Simulation summary

film of ThP (100) on Ag3PO4 (100) by r2SCAN+rVV10 => shortest nearest-neighbor distance across the interface 2.23 Å, interface dipole -2.27 eV
rock salt ScSb (Fm-3m) by DFT-r2SCAN => highest phonon energy ħω_max 30 meV
3R-CuScO2 by PBEsol+U => lowest q = 0 optical phonon frequency ν_opt (minus sign if imaginary) 129.5 cm⁻¹
glassy (PbO)0.493(SiO2)0.507 by r2SCAN+rVV10 (remark: a learned potential made the glass; this method failed its lab check; its conductivities tend to be low) => Allen–Feldman thermal conductivity κ_AF at T = 100 K 0.249 W/mK, Allen–Feldman thermal conductivity κ_AF at T = 150 K 0.316 W/mK, Allen–Feldman thermal conductivity κ_AF at T = 200 K 0.363 W/mK, Allen–Feldman thermal conductivity κ_AF at T = 250 K 0.397 W/mK, Allen–Feldman thermal conductivity κ_AF at T = 400 K 0.459 W/mK, Allen–Feldman thermal conductivity κ_AF at T = 500 K 0.481 W/mK
Ta3B2 (P4/mbm), interstitial O by DFT-r2SCAN => O–host binding energy for a single guest atom 0.95 eV, effective volume of one added oxygen atom 7.9 Å3, net spin moment change of the simulation cell after inserting one oxygen atom 0.00 μB
WTiC (P21/c) by DFT-r2SCAN => D(E_F) 0.25 per eV per atom
C4H12CuN8 (P-1) by r2SCAN+rVV10 shifted to the HSE06 gap => static index of refraction (electronic only) 1.78, clamped-ion dielectric permittivity ε(∞) 3.15, real refractive index (589 nm) 1.83, long-wavelength refractive-index anisotropy 0.311, birefringence Δn at 589 nm 0.344, constringence 18
HgRb2Br3Cl (Immm) by r2SCAN+rVV10 => average volume per atom 35.1 Å3/atom
MoNbTa2 (P4/mmm) by DFT-r2SCAN => Ta 5d partial density of states at the Fermi level per eV per Ta atom 0.82, Nb 4d partial density of states at the Fermi level per eV per Nb atom 1.13, Mo 4d partial density of states at the Fermi level per eV per Mo atom 0.96
Zn3Sc2Ge3 (Pmmm) by DFT-r2SCAN (remark: metallic, and in good metals electrons carry most of the heat) => B/G ratio 2.25, longitudinal elastic wave velocity (v_l) 4.72 km/s, transverse speed of sound 2.50 km/s, average acoustic velocity 2.79 km/s, Debye temperature T_D 325 K, κ_L,min 0.83 W/mK
Ga2TeSe2 (I41md), N_Te by r2SCAN+rVV10 with HSE06 band edges => zero-phonon energy for electron capture at a centre of charge 0 1.69 eV, relaxation energy for electron capture in charge state 0 0.37 eV, average phonon energy ⟨ħω⟩ for electron trapping at a defect of charge 0 39 meV, lower-bound Huang-Rhys factor for capture of an electron by the defect with charge 0 9.5, classical ΔE_b for nonradiative electron capture at charge 0 1.16 eV, emission maximum assuming radiative electron capture by a center of charge 0 1.31 eV
Zn4Mg7La3 (C2/m) by DFT-r2SCAN => D(E_F) 0.69 per eV per atom